{"compound": "Rb5AgO2Se", "space_group": "P4/mmm", "method": "PBEsol", "cell volume [Å³]": 286.2, "number of atoms in the cell": 9}
{"compound": "YAlO3", "space_group": "R-3c, rhombohedral", "method": "LDA", "cell volume (hexagonal axes) [Å³]": 291.0, "number of formula units Z": 6}
{"compound": "Ba6MgZnS8", "space_group": "R32, rhombohedral", "method": "r2SCAN+rVV10", "cell volume (hexagonal axes, 48 atoms) [Å³]": 1400, "volume per atom [Å³]": 29.17}
{"compound": "Nb2CrB2", "space_group": "P4/mbm", "method": "PBE", "cell volume [Å³]": 114.9, "number of atoms in the cell": 10}
{"compound": "Al6P2As3Sb", "space_group": "Cm, monoclinic", "method": "PET-MAD-S 1.6 (machine-learned potential)", "cell volume (24 atoms) [Å³]": 553.7}
{"compound": "ZrWMo4N6", "space_group": "P3m1, trigonal", "method": "PET-OMat-S (machine-learned potential)", "cell volume (12 atoms) [Å³]": 125.1}
{"compound": "Sc3CrO6", "space_group": "R-3, rhombohedral", "method": "HSEsol", "cell volume (hexagonal axes) [Å³]": 662.4, "number of formula units Z": 6, "volume per atom [Å³]": 11.04}
{"compound": "Rb2AgVS4", "space_group": "Fddd, orthorhombic", "method": "r2SCAN+rVV10", "cell volume (Z = 8) [Å³]": 1756}
{"compound": "cristobalite-type AlPO4", "space_group": "I-4, tetragonal", "method": "r2SCAN", "cell volume (12 atoms) [Å³]": 184.4}
{"compound": "LaPtSn2Si", "space_group": "I4mm, tetragonal", "method": "PET-OMat-S (machine-learned potential)", "cell volume [Å³]": 232.7, "number of formula units Z": 2}
{"compound": "Cd2HgSeTe2", "space_group": "I-4m2", "method": "PET-OMat-S (machine-learned potential)", "cell volume [Å³]": 411.6, "number of formula units Z": 2, "volume per atom [Å³]": 34.30}
{"compound": "Cu6SiO8", "space_group": "F-43m, cubic", "method": "PBEsol", "cell volume (60 atoms) [Å³]": 880.3}
{"compound": "CdHgSe2", "space_group": "P-4m2, tetragonal", "method": "PBEsol", "cell volume [Å³]": 113.7, "number of formula units Z": 1}
{"compound": "VO(H2PO4)2", "space_group": "P4/ncc, tetragonal", "method": "r2SCAN+U", "cell volume [Å³]": 631.7, "number of formula units Z": 4}
{"compound": "AgGa2Te4", "space_group": "P-42m, tetragonal", "method": "r2SCAN+rVV10", "cell volume (Z = 1) [Å³]": 216.2}
{"compound": "AgCd2AlTe4", "space_group": "I-42m, tetragonal", "method": "r2SCAN", "cell volume (16 atoms) [Å³]": 526.6}
{"compound": "MoIrP", "space_group": "P-62m, hexagonal", "method": "PBE", "cell volume (9 atoms) [Å³]": 127.4}
{"compound": "AlNi2Cu3", "space_group": "P6/mmm, hexagonal", "method": "AM05", "cell volume [Å³]": 74.38, "number of atoms in the cell": 6}
{"compound": "Li3Bi", "space_group": "R3m, rhombohedral", "method": "PBE", "cell volume (hexagonal axes) [Å³]": 743.4, "number of atoms in the cell": 36, "volume per atom [Å³]": 20.65}
{"compound": "Na4C4PN3", "space_group": "Fmm2, orthorhombic", "method": "r2SCAN", "cell volume (48 atoms) [Å³]": 855.3, "volume per atom [Å³]": 17.82}
{"compound": "Sn4Ge3C", "space_group": "P-43m, cubic", "method": "PET-OMAD-S (machine-learned potential)", "cell volume (Z = 1) [Å³]": 199.1, "volume per atom [Å³]": 24.89}
{"compound": "Ti2MnFe3", "space_group": "R-3m, rhombohedral", "method": "r2SCAN", "cell volume (hexagonal axes) [Å³]": 242.3, "number of formula units Z": 3}
{"compound": "GeBiGaTe4", "space_group": "I-4m2", "method": "PET-MAD-S 1.6 (machine-learned potential)", "cell volume [Å³]": 425.8, "number of formula units Z": 2}
{"compound": "Ce2Sm2C2Br2Cl3", "space_group": "C2/m, monoclinic", "method": "r2SCAN+rVV10", "cell volume [Å³]": 551.8, "number of atoms in the cell": 22}
{"compound": "HfCl2", "space_group": "Cm, monoclinic", "method": "rVV10", "remark": "doubtful", "cell volume (6 atoms) [Å³]": 128.6}
{"compound": "β-HfB2O5", "method": "PBE0", "cell volume [Å³]": 271.0, "number of atoms in the cell": 32}
{"compound": "FeNiB", "space_group": "Pnma", "method": "r2SCAN", "cell volume (12 atoms) [Å³]": 108.4}
{"compound": "Y3RuBr3", "space_group": "P21/m, monoclinic", "method": "r2SCAN+rVV10", "cell volume (14 atoms) [Å³]": 393.5}
{"compound": "AlB2-type LuB2", "space_group": "P6/mmm, hexagonal", "method": "PET-OMAD-S (machine-learned potential)", "cell volume [Å³]": 32.77, "number of atoms in the cell": 3}
{"compound": "CsSrBr3", "space_group": "Cmcm, orthorhombic", "method": "r2SCAN", "cell volume (20 atoms) [Å³]": 791.6, "volume per atom [Å³]": 39.58}
{"compound": "AuIrS2", "space_group": "R-3m", "method": "HSE06", "cell volume (hexagonal axes, Z = 3) [Å³]": 230.4}
{"compound": "AgCuSe", "space_group": "Pnma", "method": "r2SCAN", "cell volume [Å³]": 230.5, "number of atoms in the cell": 12}